Computed values

Cu2WSe4 (copper tungsten selenide) in I-42m | r2SCAN+rVV10 and r2SCAN (remark: signs depend on the cell's orientation) | piezoelectric stress coefficient e14: -0.06 C/m2 | piezoelectric stress coefficient e36: 0.05 C/m2
gahnite (zinc aluminate) | diffusion Monte Carlo on cohesion (with LDA's fixed nodes, against r2SCAN) | DMC correction to the cohesive energy: -0.08 eV atom⁻¹
Cl5 Pu1 Tl1 in C2/c | r2SCAN+U | convex hull distance ΔE_hull: 54 meV atom⁻¹ | density ρ: 4.38 g/cm³
ScIn3N4 in Cm | HSE06 | theoretical electronic band gap: 1.70 eV
Mo2 Nb1 V1 in Fm-3m | r2SCAN | closest Nb–Mo contact distance: 2.72 Å | closest V–Mo contact distance: 2.72 Å
Cl1 S1 Sc1 in Pmmn, freestanding sheet, 3-layer stack | HSE06+D3 | theoretical lowest direct band-gap energy E_dir: 3.200 eV | mh* (harmonic average over directions): 0.449 mₑ
Al1 In1 La1 Y1 in F-43m, keeping the LaYInZn lattice | r2SCAN | minimum optical phonon frequency ω_min at the Γ point (imaginary modes negative): 125.5 cm⁻¹
C16H20N8O8Zn in P-1 | r2SCAN | electronic band gap at the r2SCAN level without SOC: 3.17 eV
Na4LaCe3S8 in R-3m | r2SCAN | electron band mass: 10.00 mₑ
MgTi4N5 in Immm | PBEsol with the coupling to phonons | γ: 11.34 mJ/(mol K²)
K2CoSe2 in Ibam | r2SCAN+rVV10 | total magnetic moment per atom: 0.00 Bohr magnetons per atom
As4 Co1 Fe3 in Pm | r2SCAN | single-crystal elastic constant C44: 78.1 GPa | single-crystal elastic constant C55: 105 GPa | single-crystal elastic constant C66: 109 GPa | single-crystal elastic constant C15: -5.6 GPa | single-crystal elastic constant C25: -1.4 GPa | single-crystal elastic constant C35: -0.9 GPa
Co4 Ga1 Y4 in C2/m, (100) surface, Y-terminated, with Y and Co beneath | r2SCAN | direction-averaged surface stress (tensile positive): 1.7 N/m
LaS (100) grown on ZrIr3 (100) | r2SCAN+rVV10 | interfacial work of separation: 3.55 J/m2 | shortest interatomic distance across the interface: 3.02 Å | ΔΦ (film relative to the substrate): -2.95 eV
VNi5 in Cmmm | r2SCAN | single-crystal elastic constant C44: 139 GPa | single-crystal elastic constant C55: 149 GPa | single-crystal elastic constant C66: 142 GPa
As2 Mo1 Ti1 in Pmc21 | r2SCAN (remark: metallic, and in good metals electrons carry most of the heat) | ratio of bulk modulus to shear modulus: 1.66 | longitudinal sound velocity vL: 5.95 km s⁻¹ | vt: 3.43 km s⁻¹ | mean sound velocity vm: 3.81 km s⁻¹ | characteristic Debye temperature Θ: 444 K | minimum lattice thermal conductivity κ_min: 1.1 W/m·K
Mg2GeO4 (magnesium orthogermanate) in Imma, substitutional fluorine impurity at the oxygen site, 8h site at (0, 0.01, 0.22), under the most favorable growth conditions for the defect | r2SCAN with HSE06 band edges | formation energy at the VBM for charge state +1: -2.65 eV | formation energy at the VBM for charge state -1: 5.93 eV
VOF2 in P1 | r2SCAN+U and HSE06 (remark: signs depend on the cell's orientation) | piezoelectric strain constant d11: 5.5 pC/N | piezoelectric strain constant d12: 2.7 pC/N | piezoelectric strain constant d13: -0.3 pC/N | piezoelectric strain constant d14: 0.5 pC/N | piezoelectric strain constant d15: -0.9 pC/N | piezoelectric strain constant d16: -0.9 pC/N
Ir4 La2 Ni1 P3 in P-4m2 | r2SCAN | ⟨V_Bader⟩(La): 18.8 Å3 | ⟨V_Bader⟩(Ni): 11.4 Å3 | ⟨V_Bader⟩(Ir): 19.1 Å3 | ⟨V_Bader⟩(P): 14.5 Å3
Ni1 P2 Se6 in C2, valence-band holes | HSE06+SOC | peak τ-scaled power factor σS²/τ at 300 K: 8.0 ×10¹⁰ W/(m K² s) | peak τ-scaled power factor σS²/τ at 600 K: 19 ×10¹⁰ W/(m K² s) | peak τ-scaled power factor σS²/τ at 900 K: 28 ×10¹⁰ W/(m K² s)
Hf1 O8 P2 Sn1 in C2/m, electrons as charge carriers | r2SCAN+SOC | peak τ-scaled power factor σS²/τ at 300 K: 18 ×10¹⁰ W/(m K² s) | peak τ-scaled power factor σS²/τ at 600 K: 24 ×10¹⁰ W/(m K² s) | peak τ-scaled power factor σS²/τ at 900 K: 25 ×10¹⁰ W/(m K² s)
Hf7ZrO16 in I-4m2 | HSE06 | theoretical electronic band gap: 6.23 eV
ZrIr3Al2 in P4/mmm | r2SCAN | DOS(EF) (with SOC): 0.29 per eV per atom | E_coh with spin-orbit coupling: 6.32 eV atom⁻¹
Ca2Al2O5 (dicalcium aluminate) in Fmmm, substitutional fluorine impurity at the oxygen site, 8f site at (0.25, 0.25, 0.25) | r2SCAN with HSE06 band edges (remark: further charges may be stable) | charge-state transition level (+1/-1) referenced to the VBM: 4.93 eV | charge-state transition level (+1/-1) under the CBM: 0.23 eV